## Ag3In(PO4)2 (C2/m)
r2SCAN meta-GGA results
remark: has imaginary modes
clamped-ion dielectric permittivity ε(∞): 3.62
real part of the refractive index: 1.90
optical anisotropy Δn: 0.033
electronic zero-frequency reflectivity R(0): 0.097
high-frequency polarizability α_∞: 19.7 Å³ per formula unit
highest polar LO phonon frequency: 1147 cm-1

## Ti2V5Mo4 (C2/m)
r2SCAN meta-GGA results
elastic tensor component C11: 303 GPa
elastic tensor component C12: 139 GPa
elastic tensor component C13: 145 GPa
elastic tensor component C22: 316 GPa
elastic tensor component C23: 130 GPa
elastic tensor component C33: 290 GPa

## BaMg4Ge3 (P4/mmm), valence-band holes
HSE06 + SOC results
S (300 K, doping 1e+18 cm⁻³): 37 uV/K
S (300 K, doping 1e+19 cm⁻³): 39 uV/K
S (300 K, doping 1e+20 cm⁻³): 51 uV/K
S (300 K, doping 1e+21 cm⁻³): 48 uV/K

## Sr2BiAlS5 (Cmc21)
r2SCAN meta-GGA results
Pugh's ratio B/G: 1.92
longitudinal elastic wave velocity (v_l): 4.38 km/s
transverse speed of sound: 2.43 km/s
Debye sound velocity v_D: 2.70 km/s
Debye temperature θ_D: 277 K
minimum lattice thermal conductivity: 0.61 W m⁻¹ K⁻¹

## Ta2VSi2 (P4/mbm)
r2SCAN meta-GGA results
elastic tensor component C11: 371 GPa
elastic tensor component C12: 109 GPa
elastic tensor component C13: 156 GPa
elastic tensor component C33: 330 GPa
elastic tensor component C44: 169 GPa
elastic tensor component C66: 141 GPa

## kermesite (Sb2OS2) (P-1), Te on Sb's site, site 2i at 0.04 0.67 0.13
r²SCAN+rVV10 with HSE06 band edges results
remark: further charges may be stable
number of unpaired electrons per defect of charge +1: 0.00
number of unpaired electrons per defect of charge 0: 1

## MgCdSnF6 (P312)
r2SCAN meta-GGA results
valence-band hole effective mass within the ab plane: 1.4 m_e
hole effective mass along [001]: 1.4 m_e

## Co3InSnS2 (R-3m)
r2SCAN meta-GGA results
ε_2^inter(0.5 eV): 14
ε_2^inter(0.75 eV): 38
ε_2^inter(1 eV): 34
ε_2^inter(1.25 eV): 20
ε_2^inter(1.5 eV): 17
ε_2^inter(2 eV): 13